First-principles data

| Formula | Space group | Method | Result |
|---|---|---|---|
| hexagonal FeInO3 | No. 194 | r²SCAN+rVV10 | unit-cell volume 116.5 Å³; number of formula units Z 2 |
| Cs2CeAs2O6 | No. 12 | r²SCAN+rVV10 | cell volume 453.9 Å³; number of formula units Z 2 |
| vanadium nitride (VN) | No. 166 | DFT (PBEsol) | unit cell volume (hexagonal axes) 350.3 Å³; number of atoms in the cell 42 |
| Heusler Ni2HfAl | No. 225 | BEEF-vdW | volume of the conventional unit cell (16 atoms) 228.0 Å³ |
| NiPd | I41/amd | DFT (r2SCAN) | cell volume V (Z = 4) 103.4 Å³ |
| Nb6IrAl | No. 200 | DFT (r2SCAN) | conventional cell volume (Z = 1) 137.4 Å³ |
| Cu2CoSbO5 | C2/m | r²SCAN+U+rVV10 | unit cell volume 1682 Å³; number of atoms in the cell 144 |
| CaCuP | No. 194 | PET-MAD-S 1.6 (machine-learned potential) | unit-cell volume 109.7 Å³; number of formula units Z 2; volume per atom 18.29 Å³ |
| kotulskite (palladium monotelluride) | - | SevenNet-l3i5 (machine-learned potential) | unit cell volume (Z = 2) 88.43 Å³ |
| face-centered cubic rhodium | - | DFT (PBE) | conventional cell volume (4 atoms) 56.18 Å³ |
| strontium lithium nitridoaluminate (LiSrAl3N4) | No. 2 | hybrid DFT (HSE06) | volume of the unit cell (Z = 4) 411.1 Å³ |
| CsAg2Cl3 | No. 71 | DFT-LDA | cell volume (Z = 2) 305.6 Å³; volume per atom 25.47 Å³ |